{"compound": "HfPtPd2", "space_group": "P4/mmm", "method": "PET-OMAD-S (machine-learned potential)", "cell volume V (4 atoms) [Å³]": 62.24}
{"compound": "β-GaS", "space_group": "P63/mmc", "method": "DFT (r2SCAN)", "cell volume V [Å³]": 181.3, "number of formula units Z": 4}
{"compound": "LaRh2Li4", "space_group": "I4/mmm", "method": "DFT (r2SCAN)", "cell volume (14 atoms) [Å³]": 224.8}
{"compound": "ordered Mg0.4Hg0.6Te0.6S0.2Se0.2", "space_group": "C222_1", "method": "DFT-PBEsol", "conventional cell volume (40 atoms) [Å³]": 1224}
{"compound": "AgCuGa2Te2S2", "space_group": "C2", "method": "PET-MAD-S 1.6+D3(BJ) (machine-learned potential)", "volume of the unit cell [Å³]": 377.7, "number of formula units Z": 2}
{"compound": "SrPd2In2", "space_group": "C2/m", "method": "DFT (r2SCAN)", "unit-cell volume [Å³]": 239.7, "number of formula units Z": 2}
{"compound": "Ni6V2O9", "space_group": "C2/m", "method": "hybrid DFT (HSE06)", "cell volume V [Å³]": 328.1, "number of formula units Z": 2}
{"compound": "In3NAs2", "space_group": "P3m1", "method": "hybrid DFT (HSE06)", "cell volume V [Å³]": 285.0, "number of atoms in the cell": 12}
{"compound": "PtPd5", "space_group": "Pmmm", "method": "DFT-PBE", "cell volume [Å³]": 91.93, "number of formula units Z": 1}
{"compound": "V3In", "space_group": "P63/mmc", "method": "DFT-PBEsol", "unit cell volume (Z = 2) [Å³]": 121.0}
{"compound": "Al5N2P3", "space_group": "R3m", "method": "rev-vdW-DF2", "unit cell volume (hexagonal axes) [Å³]": 491.4, "number of atoms in the cell": 30}
{"compound": "pyrite-type PtBi2", "space_group": "Pa-3", "method": "DFT-PBEsol", "conventional cell volume (Z = 4) [Å³]": 303.8}
{"compound": "zinc-blende AlAs", "space_group": "F-43m", "method": "DFT-PBEsol", "cell volume [Å³]": 183.4, "number of formula units Z": 4, "volume per atom [Å³]": 22.92}
{"compound": "Rb2LiLuF6", "space_group": "Fm-3m", "method": "DFT (r2SCAN)", "unit-cell volume [Å³]": 609.2, "number of atoms in the cell": 40, "volume per atom [Å³]": 15.23}
{"compound": "wurtzite aluminum nitride", "space_group": "P6_3mc", "method": "DFT (r2SCAN)", "conventional cell volume [Å³]": 41.54, "number of atoms in the cell": 4}
{"compound": "ordered Ga0.5Al0.5N", "space_group": "Pmn2_1", "method": "PET-MAD-S 1.6 (machine-learned potential)", "conventional cell volume (8 atoms) [Å³]": 87.16}
{"compound": "KBiF4", "space_group": "P4/mmm", "method": "DFT (r2SCAN)", "cell volume V [Å³]": 98.16, "number of atoms in the cell": 6}
{"compound": "MgAl2Se4", "space_group": "Fd-3m", "method": "hybrid DFT (HSE06)", "unit cell volume [Å³]": 1238, "number of atoms in the cell": 56}
{"compound": "Pd3Cu", "space_group": "P6_3/mmc", "method": "DFT (r2SCAN)", "unit cell volume (8 atoms) [Å³]": 113.3}
{"compound": "YNi2P2", "space_group": "I4/mmm", "method": "PET-MAD-S 1.6 (machine-learned potential)", "unit cell volume (10 atoms) [Å³]": 139.7}
{"compound": "TiCrN2", "space_group": "P4/mmm", "method": "BEEF-vdW", "cell volume [Å³]": 37.29, "number of formula units Z": 1}
{"compound": "Ca2InTaO6", "space_group": "P21/c", "method": "hybrid DFT (HSE06)", "unit cell volume (20 atoms) [Å³]": 249.6}
{"compound": "SrGa2Te4", "space_group": "Cccm", "method": "r2SCAN+rVV10", "cell volume [Å³]": 918.7, "number of formula units Z": 4, "volume per atom [Å³]": 32.81}
{"compound": "TlAcTe2", "space_group": "R-3m", "method": "HSEsol", "conventional cell volume (hexagonal axes) [Å³]": 468.5, "number of atoms in the cell": 12}